Q: What does HSE06 give for K3H2F (Immm) (at 4.5 GPa)?
A: The mean atomic volume is 18 Å³/atom.

Q: What does r²SCAN + spin-orbit coupling give for valence-band holes in TlBa$_2$(OH)$_7$ (C2/c) (remark: The holes are so heavy that they may hop rather than move in bands, which the calculation assumes)?
A: The thermoelectric power at room temperature and a carrier density of 1e+18 cm⁻³ is 705 uV/K, the thermoelectric power at room temperature and a carrier density of 1e+19 cm⁻³ is 507 uV/K, the thermoelectric power at room temperature and a carrier density of 1e+20 cm⁻³ is 309 uV/K and the thermoelectric power at room temperature and a carrier density of 1e+21 cm⁻³ is 118 uV/K.